{"formula": "sulphotsumoite (Bi₃Te₂S)", "case": "neutral V(S), S-rich", "xc": "r²SCAN+rVV10", "formation energy without structural relaxation [eV]": 1.81, "change in total magnetization [Bohr magnetons]": 0.0}
{"formula": "monoclinic Cu2SiS3", "sg": "Cc", "case": "neutral Cu vacancy, site 4a at 0 0.25 0.5, Cu-rich", "xc": "r2SCAN", "formation energy without structural relaxation [eV]": 0.55}
{"formula": "ZnMoTeO6", "sg": "P21212", "case": "neutral Te vacancy, Te-rich", "xc": "r²SCAN+rVV10", "formation energy without structural relaxation [eV]": 10.39, "change in total magnetization [Bohr magnetons]": 2}
{"formula": "YAl3N4", "sg": "Cm", "case": "neutral Y vacancy, Y-rich", "xc": "r2SCAN", "formation energy without structural relaxation [eV]": 8.68, "change in total magnetization [Bohr magnetons]": 1}
{"formula": "Mo₂SeS₃", "sg": "P3m1", "case": "neutral V(Mo), site 1b at 1/3 2/3 0.49, Mo-rich", "xc": "r²SCAN+rVV10", "formation energy without structural relaxation [eV]": 6.88, "change in total magnetization [Bohr magnetons]": 0.0}
{"formula": "Co₄LaB", "sg": "P6/mmm", "case": "neutral V(B), B-rich", "xc": "r2SCAN", "formation energy without structural relaxation [eV]": 2.08}
{"formula": "La2ZrN2Se2", "sg": "I4/mmm", "case": "neutral Se vacancy, Se-rich", "xc": "r2SCAN", "remark": "Another defect let the crystal relax to a form that is 4 meV per atom lower, so the crystal is unstable at 0 K", "formation energy without structural relaxation [eV]": 4.34}
{"formula": "CdCu₂O₄", "sg": "I4₁/a", "case": "neutral V(O), O-rich", "xc": "r2SCAN", "formation energy without structural relaxation [eV]": 2.52}
{"formula": "ZnRu₃V₂", "sg": "P4/mmm", "case": "neutral Vac(Ru), site 1c at 0.5 0.5 0, Ru-rich", "xc": "r2SCAN", "formation energy without structural relaxation [eV]": 2.20}
{"formula": "AlGaP₂", "sg": "P4̄m2", "case": "neutral V(Al), Al-rich", "xc": "r2SCAN", "formation energy without structural relaxation [eV]": 5.37, "change in total magnetization [Bohr magnetons]": 3}
{"formula": "Y₅Ge₄", "sg": "Cmce", "case": "neutral V(Ge), site 8d at 0.2 0 0, Ge-rich", "xc": "r2SCAN", "formation energy without structural relaxation [eV]": 2.70}
{"formula": "TiCrAgS₄", "sg": "I2₁2₁2₁", "case": "neutral V(Ag), Ag-rich", "xc": "r2SCAN", "formation energy without structural relaxation [eV]": 0.93}